crystal & symmetry & functional & unit-cell volume (6 atoms) [Å³] & volume per atom [Å³] \\
\hline
Mn$_2$Pt$_2$SbSe & No. 115 & r²SCAN & 117.4 & 19.57 \\